{"compound": "In2Mg3Li", "space_group": "P4/mmm, #123", "method": "DFT (r2SCAN)", "cell volume [Å³]": 130.9, "number of formula units Z": 1, "volume per atom [Å³]": 21.82}
{"compound": "GeBiInTe4", "space_group": "P2, #3", "method": "PET-OMAD-S (machine-learned potential)", "unit cell volume (14 atoms) [Å³]": 439.5}
{"compound": "Hg3SeTe2", "space_group": "Imm2, #44", "method": "DFT (r2SCAN)", "unit cell volume [Å³]": 402.4, "number of atoms in the cell": 12}
{"compound": "CdSrCrSnO6", "space_group": "F-43m", "method": "MACE-MPA-0 (machine-learned potential)", "unit cell volume [Å³]": 501.2, "number of formula units Z": 4}
{"compound": "BiSe3", "space_group": "P-31m", "method": "r2SCAN+D4", "unit-cell volume (Z = 2) [Å³]": 279.9}
{"compound": "Ag2CO3", "space_group": "P21/m, #11", "method": "DFT-PBEsol", "unit cell volume [Å³]": 148.2, "number of atoms in the cell": 12}
{"compound": "CsCl-type MgO", "method": "PET-MAD-S 1.6 (machine-learned potential)", "unit cell volume [Å³]": 18.09, "number of formula units Z": 1}
{"compound": "Zn4MgTe5", "space_group": "I-4, #82", "method": "HSEsol", "volume of the conventional unit cell [Å³]": 578.0, "number of formula units Z": 2}
{"compound": "Zn2SeTe", "space_group": "Pmn21, #31", "method": "TPSS", "unit cell volume [Å³]": 205.4, "number of formula units Z": 2}
{"compound": "HfAu2CaO4", "space_group": "C2/c, #15", "method": "DFT (r2SCAN)", "cell volume V (32 atoms) [Å³]": 489.9}
{"compound": "GaZr2", "space_group": "I4/mcm, #140", "method": "r2SCAN0", "conventional cell volume [Å³]": 243.6, "number of atoms in the cell": 12, "volume per atom [Å³]": 20.30}
{"compound": "Ti5W", "space_group": "Cmmm", "method": "hybrid DFT (HSE06)", "conventional cell volume (Z = 2) [Å³]": 203.8}